DFT results

Crystal	Space group	Case	Theory	Remark	Result
Na6CoSe4	P63mc	at 300 K	r²SCAN	-	phonon thermal conductivity along the a axis 1.0 W/mK; lattice thermal conductivity along the b axis 1.0 W/mK; c-axis lattice thermal conductivity 1.1 W/mK
monoclinic TaRuAgO5	P21/c	-	r²SCAN	-	maximum local moment m_max 1.04 Bohr magnetons; E(lowest non-FM order) − E(FM) -162.1 meV per magnetic atom
orthorhombic Pd14RhSb	Amm2	-	r²SCAN	-	dNN(Pd–Pd) 2.76 Å; dNN(Pd–Sb) 2.76 Å; dNN(Rh–Pd) 2.76 Å
orthorhombic AuCaSrN	Cmcm	-	rMS-RPBEl	doubtful: it includes the strain energy of another functional's geometry	formation energy per atom -0.61 eV per atom
tetragonal Cu3Ge	I4/mmm	-	r²SCAN	-	basal-plane resistivity scaling figure of merit (ρ0λ) 8.595 10⁻¹⁶ Ω m²
orthorhombic Co2MoB4	Immm	-	r²SCAN	-	stiffness matrix element C44 189 GPa; stiffness matrix element C55 206 GPa; stiffness matrix element C66 187 GPa
orthorhombic PdSr2O3	Immm	-	r2SCAN with spin–orbit coupling	The undoped crystal's own electrons and holes change the coefficient by 10 μV/K or more up to 10¹⁹ per cm³ at 600 K and up to 10²⁰ at 900 K, and the second set's often at heavier doping and lower temperature too. Those values, of which some even have their sign reversed, hang on the gap, and on giving electrons and holes the same relaxation time. r2SCAN usually makes a gap too narrow. HSE06 gives these bands a gap of 2.03 eV	intrinsic S at room temperature (DOS scattering model) -925 μV K⁻¹; intrinsic S at T = 600 K (DOS scattering model) -503 μV K⁻¹; intrinsic S at T = 900 K (DOS scattering model) -363 μV K⁻¹
Ca2HfO4	Pbam	O vacancy, site 4g at 0.23 0.04 0	DD-RSH-CAM	further charges may be stable	transition level ε(1+/2+) measured from the VBM 4.19 eV; transition level ε(1+/2+) measured down from the CBM 2.81 eV; transition level ε(0/1+) measured from the VBM 5.08 eV; transition level ε(0/1+) measured down from the CBM 1.91 eV
rhombohedral Sb2Se2S	R3m	-	vdW-DF-cx	-	Voigt–Reuss–Hill shear modulus 27.39 GPa; Young's modulus (Voigt–Reuss–Hill average) 67.97 GPa; second-order elastic constant C11 96.72 GPa; second-order elastic constant C12 27.69 GPa; second-order elastic constant C13 28.36 GPa
cubic BiAgBa2O6	Fm-3m	-	r²SCAN	-	electronic density of states at the Fermi level N(EF) 0.25 per eV per atom
tetragonal TaSnBa2O6	I4/m	-	r²SCAN	-	real dielectric function ε1(633 nm) 2.6; dielectric loss factor ε″ at 633 nm wavelength 0.56
tetragonal Al2CuTi	P4/mmm	-	r²SCAN	-	maximum ρλ over the transport axes 16.8 ×10⁻¹⁶ Ω m²
trigonal AgErP2Se6	P-31c	-	r2SCAN+rVV10	4f levels left out	E_hull 0.0 meV/atom; ρ 5.35 g/cc
triclinic RuSi3	P-1	-	r²SCAN	-	ρ 4.79 g/cc; ΔE vs. competing phases 119 meV/atom; cohesive energy Ec 5.38 eV per atom; total density of states (TDOS) at EF 0.21 per eV per atom
Fd-3m Gd2Ti2O7(110) on Pnma SrY2O4(001)	-	-	r2SCAN+rVV10	-	interfacial work of separation 1.36 J m-2; shortest film–substrate distance 1.91 Å; potential step due to the interface dipole 0.476 eV
orthorhombic SnCaO3	-	Al at the Sn position	r2SCAN with HSE06 band edges	-	emission bandwidth at room temperature for electron capture by a center of charge 0 0.65 eV
tetragonal MgAgK2F6	P4/mmm	-	r²SCAN	-	n-type DOS effective mass 4.0 m0; effective conduction band density of states (300 K) 2e+20 per cm³; hole effective mass mp* 2.4 m0; hole density-of-states effective mass 3.3 m0; Nv at room temperature 1.5e+20 per cm³; energy separation to the next valence band of the same spin 1.03 eV
hexagonal VNbNa2S4	P-6m2	-	LDA	-	volume 16.3 Å³/atom
AlN(11-20) (P63mc)/LaCrO3(110) (Pnma) heterointerface	-	-	r2SCAN+rVV10 with HSE06 band edges	-	valence band step from the substrate to the film 0.50 eV; conduction band step from the substrate to the film 1.74 eV
monoclinic SrScO5As	C2/c	at 600 K	r²SCAN	-	κ_lat 1.7 W/mK; lattice thermal conductivity κ_pure of isotopically pure material 1.7 W/mK; lattice thermal conductivity κL for 100 nm grains 1.6 W/mK; lattice thermal diffusivity 0.61 mm²/s; volumetric heat capacity at constant volume 2.77 MJ/(m³ K); heat-capacity-weighted anharmonic linewidth (% of frequency) 7.1
rhombohedral BiScB2O6	R-3	-	r²SCAN	-	calculated direct band gap with SOC 3.56 eV
orthorhombic Al2Rb2Si3O10	Fdd2	-	r²SCAN	-	average net Bader charge per Rb atom 0.90 e; average net Bader charge per Al atom 2.58 e; average net Bader charge per Si atom 3.33 e; average net Bader charge per O atom -1.70 e
V3Ni12Al	P-6m2	-	r2SCAN with spin–orbit coupling	-	spin magnetization μ₀M 0.10 T
monoclinic CoAgRbBr4	P21/m	-	HSE06	-	calculated VBM–CBM gap 3.57 eV
cubic Zn4SeS3	P-43m	-	r²SCAN	-	frequency of the strongest IR mode 278 1/cm; intensity of the strongest IR band 1471 km/mol; total infrared intensity 2017 km/mol; highest polar LO phonon frequency 331 1/cm
FeB-type PtY	Pnma	-	r²SCAN	-	average volume of yttrium atoms by Bader partitioning 15.1 Å^3; average volume of platinum atoms by Bader partitioning 29.0 Å^3
tetragonal InCuSiTe4	I-4	electrons in the conduction band	HSE06 with spin–orbit coupling	-	maximum power factor divided by relaxation time at room temperature with a Seebeck coefficient magnitude of at least 100 μV/K 12 ×10¹⁰ W/(m K² s)
GdPuMn2As2O2	P4mm	-	r²SCAN	-	orbital-resolved DOS at EF for Gd 5d (eV⁻¹ per Gd atom) 0.007; orbital-resolved DOS at EF for Gd 4f (eV⁻¹ per Gd atom) 0.011; orbital-resolved DOS at EF for Pu 6d (eV⁻¹ per Pu atom) 0.031; orbital-resolved DOS at EF for Pu 5f (eV⁻¹ per Pu atom) 1.11; orbital-resolved DOS at EF for Mn 3d (eV⁻¹ per Mn atom) 0.020; orbital-resolved DOS at EF for As 4s (eV⁻¹ per As atom) 0.00
orthorhombic Ag3ScLa4	Pmmm	-	r²SCAN	-	volume 28.4 Å³/atom
cubic Pt3Ni3Fe2	Im-3m	-	r²SCAN	-	formation energy per atom -0.24 eV per atom
cubic BiAg3Se4	P-43m	-	HSE06	-	formation energy per atom -0.11 eV per atom
monoclinic PdMgY2O6	P21/c	electrons in the conduction band	HSE06 with spin–orbit coupling	-	peak τ-scaled power factor σS²/τ at room temperature 13 ×10¹⁰ W/(m K² s); peak τ-scaled power factor σS²/τ at 600 K 23 ×10¹⁰ W/(m K² s); peak τ-scaled power factor σS²/τ at 900 K 26 ×10¹⁰ W/(m K² s)